{"formula": "tetrataenite (NiFe)", "xc": "DFT (r2SCAN)", "absorption of a small sphere in water (400 to 700 nm) [μm²/μm³]": 14, "absorption of a small sphere in water (700 to 1350 nm) [μm²/μm³]": 5.7}
{"formula": "Ga2MnSe2S2", "sg": "P1", "case": "at 300 K", "xc": "DFT (r2SCAN)", "frequency below which heat is carried (50%) [cm-1]": 40, "frequency below which heat is carried (90%) [cm-1]": 71}
{"formula": "Be2PN3", "sg": "Cmc21", "xc": "hybrid DFT (HSE06)", "computed least direct gap [eV]": 6.48, "computed band gap with spin-orbit coupling [eV]": 6.33}
{"formula": "RhAsTe (100)", "sg": "P213", "xc": "DFT (r2SCAN)", "surface ionization energy [eV]": 4.9}